Calculated properties

1. rhombohedral Sr₃Pt₇Zn₂ (space group R3̄m, no. 166): DFT-r2SCAN g(E_F) 0.46 per eV per atom
2. Zr6Sb2As (space group Amm2): DFT-r2SCAN interband part of Im ε(ω) at a photon energy of 3 eV 10, interband part of Im ε(ω) at a photon energy of 5 eV 7.2
3. trigonal Nb₂CTeS (space group P3m1, no. 156): DFT-r2SCAN resistivity temperature coefficient α at 300 K 0.38 % per K, electrical resistivity at 77 K 19 μΩ·cm, lowest 8 nm nanowire resistivity among the three axes at 300 K 130 μΩ·cm, current-weighted MFP at 300 K 4.1 nm, Drude momentum relaxation time at 300 K 9.6 fs, κ_e (Wiedemann–Franz, 300 K) 5.2 W m⁻¹ K⁻¹
4. cubic Ni₇Rh (space group Fm3̄m, no. 225): r²SCAN+SOC orbital magnetic moment of rhodium with spins along the a axis 0.049 Bohr magnetons